Simulation summary

Task: estimate the r²SCAN+rVV10 result for Ba$_3$Ga$_2$As$_4$ (C2/m).
Answer: hull distance 61 meV atom⁻¹, cohesive energy of the solid 3.80 eV per atom, DOS at the Fermi level 0.05 per eV per atom, bare linear specific-heat coefficient γ$_b$ 0.99 mJ/(mol K²) and ρ 5.41 g/cc

Task: estimate the r²SCAN+rVV10 result for Ni$_3$RhSe$_8$ (P$\bar{3}$m1).
Answer: hull distance 11 meV atom⁻¹, cohesive energy of the solid 3.89 eV per atom, DOS at the Fermi level 0.29 per eV per atom, bare linear specific-heat coefficient γ$_b$ 8.3 mJ/(mol K²) and ρ 6.82 g/cc

Q: What does r2SCAN give for ordered SiTe$_{0.5}$S$_{1.5}$ (C2)?
A: The mean linear thermal expansivity at 300 K is 9.277 10⁻⁶/K, the macroscopic Grüneisen parameter at 300 K is 0.510, the C$_P$(T = 300 K) is 63.54 J/(mol K) and the entropy at 298.15 K is 81.66 J/(mol K).

Task: estimate the r2SCAN result for Ba$_2$Pd$_4$SnGe$_3$ (P$\bar{4}$m2).
Answer: hull distance 44 meV atom⁻¹, cohesive energy of the solid 4.22 eV per atom, DOS at the Fermi level 0.54 per eV per atom, bare linear specific-heat coefficient γ$_b$ 12.7 mJ/(mol K²), ρ 7.87 g/cc and E$_{form}$ (SOC) -0.680 eV per atom

Q: What does r2SCAN give for Co$_2$Ga (I4/mmm)?
A: The hull distance is 59 meV atom⁻¹, the cohesive energy of the solid is 4.16 eV per atom, the DOS at the Fermi level is 0.69 per eV per atom, the bare linear specific-heat coefficient γ$_b$ is 4.86 mJ/(mol K²) and the ρ is 8.85 g/cc.

Q: What does PBEsol+DMFT give for FeCoAl$_2$ (Fm$\bar{3}$m) (at p = 15 GPa)?
A: The coefficient of the T-linear term in the electronic heat capacity is 8.188 mJ/(mol K²).

Task: estimate the r2SCAN result for TiNi9Al2 (P4/mmm).
Answer: hull distance 0.0 meV atom⁻¹, cohesive energy of the solid 4.92 eV per atom, DOS at the Fermi level 0.61 per eV per atom, bare linear specific-heat coefficient γ$_b$ 17.4 mJ/(mol K²) and ρ 7.86 g/cc

Q: What does r2SCAN give for Ca$_2$Rh$_2$Sb (C2/c)?
A: The hull distance is 48 meV atom⁻¹, the cohesive energy of the solid is 4.28 eV per atom, the DOS at the Fermi level is 0.25 per eV per atom, the bare linear specific-heat coefficient γ$_b$ is 2.95 mJ/(mol K²), the ρ is 6.18 g/cc and the E$_{form}$ (SOC) is -0.761 eV per atom.